Within r²SCAN, a (0001)-oriented Y5Si3C surface in P63/mcm, no. 193 is found to have a work function of 2.47 eV.
Within r²SCAN, a (103)-oriented YRhGe2 surface in Immm, no. 71 is found to have a work function of 4.02 eV.
Within HISS, a (110)-oriented Sr2Cu surface in I4/mmm, no. 139 (film thickness 8.0 Å) is found to have a work function of 2.53 eV.
Within r²SCAN, the (101) surface of YCu2Ge2 in I4/mmm (ending in Y over Cu) is found to have a work function of 2.54 eV.
Within r²SCAN, a (001)-oriented CaPd2P2 surface in I4/mmm, no. 139 (terminated by 2 Pd over P) is found to have a work function of 4.25 eV.
Within r²SCAN, a (100) film of CaPdBi (about 11 Å thick (on the ordered crystal's own axes)) is found to have a work function of 3.91 eV.
Within HSE, a (001)-oriented Pt6Cu5Sb surface in Immm, no. 71 (film thickness 17.8 Å) is found to have a work function of 5.04 eV.
Within r²SCAN, the (101) surface of YIrSi3 in I4mm (ending in Y over Si) is found to have a work function of 2.68 eV.
a (100)-oriented Ca4Fe9O17 surface in C2, no. 5 (terminated by 2 O over Ca) was studied in r²SCAN, where its work function equals 4.43 eV.
a (110)-oriented half-Heusler VCoSb surface was studied in r²SCAN, where its work function equals 4.43 eV.
a (211)-oriented Dy2RhCu surface in Fm-3m, no. 225 was studied in r²SCAN, where its work function equals 3.15 eV.
A thin film exposing the (110) face of Ta8Zn (~14 Å thick, outermost Ta replaced by Zr) was studied in HISS, where its work function equals 4.58 eV.
Within r²SCAN, a (10-10)-oriented NdCuIn surface in P-62m, no. 189 (terminated by half a layer of NdCuIn over In) is found to have a work function of 3.76 eV.
A Ge dopant on a Sb site (GeSb) (site 3 of 4) in a sheet of In2Sb4Se4Te5 (Ge doping level: 25%) was studied in HSE, where its work function equals 5.43 eV.
a (100)-oriented Er2Ir3Sn5 surface in Cmc21, no. 36 was studied in r²SCAN, where its work function equals 4.33 eV.
Within r²SCAN, a (100)-oriented Al8Si surface in I4/mmm, no. 139 (terminated by Al2Si over 3 Al) is found to have a work function of 4.18 eV.
Within r²SCAN+rVV10, a (110)-oriented La2Bi surface in I4/mmm, no. 139 (terminated by LaBi over La) is found to have a work function of 3.33 eV.
The (0001) surface of Ti6SiAs2 in P-62m (ending in Ti3Si over Ti3As2) was studied in r²SCAN, where its work function equals 3.38 eV.
a (100)-oriented MnFe2Ni3 surface in P4/nmm, no. 129 (film thickness 10.4 Å) was studied in HSE, where its work function equals 4.26 eV.
Within r²SCAN, the (110) surface of La6ZnSnN2 in Fm-3m is found to have a work function of 2.18 eV.
a (101)-oriented V5Cr4Zn surface in P4/mmm, no. 123 (film thickness 5.7 Å) was studied in HSE12s, where its work function equals 3.78 eV.
The (100) surface of SmCu4Ag in F-43m (ending in half a plane of Cu over Sm) was studied in r²SCAN, where its work function equals 3.47 eV.
a (001)-oriented Sr2CaMg surface in P4mm, no. 99 (terminated by Sr over Ca) was studied in r²SCAN, where its work function equals 2.63 eV.
a (111)-oriented TaReSi surface in Pnma, no. 62 was studied in r²SCAN+rVV10, where its work function equals 4.52 eV.
Within r²SCAN+rVV10, a (010)-oriented TiNb2 surface in P21/m, no. 11 is found to have a work function of 4.64 eV.
The (0001) surface of Ba4Sr8Ca in R-3m (ending in half a plane of Ca over Sr) was studied in r²SCAN, where its work function equals 2.65 eV.
a (001)-oriented Hf2CoAu surface in P21/m, no. 11 (film thickness 12.2 Å) was studied in LDA, where its work function equals 3.08 eV.
Within r²SCAN, the (21-31) surface of Ta5Nb2 in P6/mmm is found to have a work function of 3.83 eV.
Within LDA, a (100)-oriented YRh2Sn surface in I4/mmm, no. 139 (film thickness 11.1 Å) is found to have a work function of 3.90 eV.
The (10-10) surface of SmZnSn in P63/mmc (ending in half a plane of Sm over ZnSn) was studied in r²SCAN, where its work function equals 3.15 eV.
Within r²SCAN, a (110)-oriented L12 VPd3 surface (terminated by VPd over 2 Pd) is found to have a work function of 4.09 eV.
a (0001)-oriented Ca3Rh4Al12 surface in P63/mmc, no. 194 (terminated by Ca3Al4 over 3 Al) was studied in r²SCAN, where its work function equals 3.68 eV.